{"formula": "Al7 Au3 Ca1", "sg": "R-3c", "xc": "DFT-r2SCAN", "product of resistivity and electron mean free path along the least favourable axis [×10⁻¹⁶ Ω m²]": 23.5}
{"formula": "Al5 Mn2 Ti1", "sg": "I4/mmm", "xc": "DFT-r2SCAN", "product of resistivity and electron mean free path along the least favourable axis [×10⁻¹⁶ Ω m²]": 51.2, "degree of transport spin polarisation [%]": -13}
{"formula": "Ga2 Ti1 V1", "sg": "P4/mmm", "xc": "DFT-r2SCAN", "product of resistivity and electron mean free path along the least favourable axis [×10⁻¹⁶ Ω m²]": 17.6}
{"formula": "Ir3 La2 Ni1", "sg": "R-3m", "xc": "DFT-r2SCAN", "product of resistivity and electron mean free path along the least favourable axis [×10⁻¹⁶ Ω m²]": 17.6}
{"formula": "La3 Pd4 Zn4", "sg": "C2/m", "xc": "DFT-r2SCAN", "product of resistivity and electron mean free path along the least favourable axis [×10⁻¹⁶ Ω m²]": 22.6}
{"formula": "In1 S2 Sb1", "sg": "R-3m", "xc": "r2SCAN+rVV10", "product of resistivity and electron mean free path along the least favourable axis [×10⁻¹⁶ Ω m²]": 422}
{"formula": "Ga1 Pd4 Si1", "sg": "Pnma", "xc": "DFT-r2SCAN", "product of resistivity and electron mean free path along the least favourable axis [×10⁻¹⁶ Ω m²]": 20.4}
{"formula": "BiPt3O6", "sg": "Cmmm", "xc": "DFT-r2SCAN", "product of resistivity and electron mean free path along the least favourable axis [×10⁻¹⁶ Ω m²]": 69.1}
{"formula": "Co1 La1 Ni1 Si2", "sg": "I-4m2", "xc": "DFT-r2SCAN", "product of resistivity and electron mean free path along the least favourable axis [×10⁻¹⁶ Ω m²]": 16.7, "degree of transport spin polarisation [%]": 32}
{"formula": "ordered Ta0.5Nb2.5Ru", "sg": "I4/mmm", "xc": "DFT-r2SCAN", "product of resistivity and electron mean free path along the least favourable axis [×10⁻¹⁶ Ω m²]": 12.2}
{"formula": "Au1 La3 N1", "sg": "Ima2", "xc": "r2SCAN+rVV10", "product of resistivity and electron mean free path along the least favourable axis [×10⁻¹⁶ Ω m²]": 22.2}
{"formula": "Fe2 P2 U1", "sg": "I4/mmm", "xc": "DFT-r2SCAN", "product of resistivity and electron mean free path along the least favourable axis [×10⁻¹⁶ Ω m²]": 15.0, "degree of transport spin polarisation [%]": 22}
{"formula": "Ga1 Sb2 Ti5", "sg": "I4/mcm", "xc": "DFT-r2SCAN", "product of resistivity and electron mean free path along the least favourable axis [×10⁻¹⁶ Ω m²]": 37.8}
{"formula": "Pt5 Y1", "sg": "P6/mmm", "xc": "DFT-r2SCAN", "product of resistivity and electron mean free path along the least favourable axis [×10⁻¹⁶ Ω m²]": 13.3}
{"formula": "Ag1 Ba4 Se3", "sg": "Pmmm", "xc": "r2SCAN+rVV10", "product of resistivity and electron mean free path along the least favourable axis [×10⁻¹⁶ Ω m²]": 67.9, "degree of transport spin polarisation [%]": 22}
{"formula": "Co2 Hf1 Y1 Zn1", "sg": "Imm2", "xc": "DFT-r2SCAN", "product of resistivity and electron mean free path along the least favourable axis [×10⁻¹⁶ Ω m²]": 26.6}